crystal	space group	theory	band gap of the HSE06 run from which G0W0 starts [eV]
strontium vanadium oxide SrV₄O₈	C2/m	DFT (HSE06)	1.77
zirconium vanadium oxide ZrV₂O₆	Cm	DFT (HSE06)	2.75